## CrCoNi2S4 (space group P-42m)
hybrid DFT (HSE06) results
remark: doubtful; another spin order may be lower
net magnetic moment: 3.00 μB per formula unit

## Pt$_3$Co$_4$Nb$_2$ (space group P$\bar{3}$m1)
BEEF-vdW results
remark: another spin order may be lower
net magnetic moment: 4.25 μB per formula unit

## Pt$_3$CrSe$_8$ (space group C2/m)
r2SCAN+rVV10 results
remark: another spin order may be lower
net magnetic moment: 2.80 μB per formula unit

## wolframite-type MgWO4 (space group P2/c)
r2SCAN+U results
net magnetic moment: 0.00 μB per formula unit